First-principles data

tetragonal NdCo2Ag7 in I4/mmm, tetragonal
functional: GGA-PBE
unit-cell volume (Z = 2): 403.4 Å³

Mo2MnC2 in Cmcm
functional: r²SCAN
unit cell volume: 213.6 Å³
number of atoms in the cell: 20

tetragonal Ti5MoAu2 in P-4m2, tetragonal
functional: mBEEF
unit-cell volume (Z = 1): 128.1 Å³

Ru6Cu2IrCo6 in Cm
functional: PET-OMat-S (machine-learned potential)
remark: not the ground state
volume of the conventional unit cell (30 atoms): 377.2 Å³

NaLiC2 in Imm2
functional: r2SCAN+D3(BJ)
volume of the unit cell: 117.8 Å³
number of formula units Z: 2
volume per atom: 14.72 Å³

hexagonal TiWAs2 in P-6m2, hexagonal
functional: GGA-PBEsol
volume of the conventional unit cell: 64.12 Å³
number of formula units Z: 1

orthorhombic VGe in Pnma, orthorhombic
functional: r²SCAN
unit cell volume: 127.3 Å³
number of atoms in the cell: 8

tetragonal HgCd2S2Se in I4mm, tetragonal
functional: GGA-PBEsol
volume of the conventional unit cell (12 atoms): 250.6 Å³
volume per atom: 20.88 Å³

ScInN2 in P3m1
functional: PET-MAD-S 1.6 (machine-learned potential)
cell volume: 59.86 Å³
number of formula units Z: 1

triclinic Be35CoSe36 in P1, triclinic
functional: r²SCAN
conventional cell volume: 1311 Å³
number of atoms in the cell: 72

LaAlO3 in R-3
functional: RPBE
unit-cell volume (hexagonal axes): 392.8 Å³
number of atoms in the cell: 30
volume per atom: 13.09 Å³

monoclinic AgBiO2 in Pc, monoclinic
functional: optB86b-vdW
conventional cell volume (8 atoms): 132.4 Å³